Calculated properties

Compound  Theory  Remark  Result
amorphous In64Zn21Ga9Sn6 oxide  r²SCAN+rVV10  a learned potential made the glass  phonon heat capacity C<sub>v</sub>(100 K) in the harmonic approximation 0.177 kJ/(kg K); phonon heat capacity C<sub>v</sub>(150 K) in the harmonic approximation 0.256 kJ/(kg K); phonon heat capacity C<sub>v</sub>(200 K) in the harmonic approximation 0.315 kJ/(kg K); phonon heat capacity C<sub>v</sub>(250 K) in the harmonic approximation 0.358 kJ/(kg K); phonon heat capacity C<sub>v</sub>(300 K) in the harmonic approximation 0.389 kJ/(kg K); phonon heat capacity C<sub>v</sub>(400 K) in the harmonic approximation 0.426 kJ/(kg K)
amorphous Y90Hf10 oxide  r²SCAN+rVV10  a learned potential made the glass  phonon heat capacity C<sub>v</sub>(100 K) in the harmonic approximation 0.179 kJ/(kg K); phonon heat capacity C<sub>v</sub>(150 K) in the harmonic approximation 0.272 kJ/(kg K); phonon heat capacity C<sub>v</sub>(200 K) in the harmonic approximation 0.339 kJ/(kg K); phonon heat capacity C<sub>v</sub>(250 K) in the harmonic approximation 0.386 kJ/(kg K); phonon heat capacity C<sub>v</sub>(300 K) in the harmonic approximation 0.418 kJ/(kg K); phonon heat capacity C<sub>v</sub>(400 K) in the harmonic approximation 0.456 kJ/(kg K)
glassy silicon boron oxide (Si<sub>0.53</sub>B<sub>0.47</sub>O<sub>1.765</sub>)  r²SCAN+rVV10  a learned potential made the glass; the cells have voids  phonon heat capacity C<sub>v</sub>(500 K) in the harmonic approximation 1.06 kJ/(kg K); phonon heat capacity C<sub>v</sub>(600 K) in the harmonic approximation 1.15 kJ/(kg K)
glassy Se-Ga (17 at.% Ga, balance Se)  r²SCAN+rVV10  a learned potential made the glass  phonon heat capacity C<sub>v</sub>(500 K) in the harmonic approximation 0.316 kJ/(kg K); phonon heat capacity C<sub>v</sub>(600 K) in the harmonic approximation 0.318 kJ/(kg K)
glassy Al-Si-O (cation ratio Al:Si = 81:19)  r²SCAN+rVV10  a learned potential made the glass  phonon heat capacity C<sub>v</sub>(100 K) in the harmonic approximation 0.226 kJ/(kg K); phonon heat capacity C<sub>v</sub>(150 K) in the harmonic approximation 0.396 kJ/(kg K); phonon heat capacity C<sub>v</sub>(200 K) in the harmonic approximation 0.546 kJ/(kg K); phonon heat capacity C<sub>v</sub>(250 K) in the harmonic approximation 0.672 kJ/(kg K); phonon heat capacity C<sub>v</sub>(300 K) in the harmonic approximation 0.773 kJ/(kg K); phonon heat capacity C<sub>v</sub>(400 K) in the harmonic approximation 0.916 kJ/(kg K)
glassy B<sub>0.534</sub>N<sub>0.466</sub>:H (12 at.% H, 2.816 g/cc)  r²SCAN+rVV10  a learned potential made the glass; the glass is under strong stress  phonon heat capacity C<sub>v</sub>(500 K) in the harmonic approximation 1.41 kJ/(kg K); phonon heat capacity C<sub>v</sub>(600 K) in the harmonic approximation 1.58 kJ/(kg K)
glassy Te-Ge-In (17 at.% Ge and 12 at.% In, balance Te)  r²SCAN+rVV10  a learned potential made the glass  phonon heat capacity C<sub>v</sub>(500 K) in the harmonic approximation 0.212 kJ/(kg K); phonon heat capacity C<sub>v</sub>(600 K) in the harmonic approximation 0.212 kJ/(kg K)
glassy Hf-Zr-Ti-O (cation ratio Hf:Zr:Ti = 47:40:13)  r²SCAN+rVV10  a learned potential made the glass  phonon heat capacity C<sub>v</sub>(100 K) in the harmonic approximation 0.139 kJ/(kg K); phonon heat capacity C<sub>v</sub>(150 K) in the harmonic approximation 0.216 kJ/(kg K); phonon heat capacity C<sub>v</sub>(200 K) in the harmonic approximation 0.277 kJ/(kg K); phonon heat capacity C<sub>v</sub>(250 K) in the harmonic approximation 0.322 kJ/(kg K); phonon heat capacity C<sub>v</sub>(300 K) in the harmonic approximation 0.355 kJ/(kg K); phonon heat capacity C<sub>v</sub>(400 K) in the harmonic approximation 0.397 kJ/(kg K)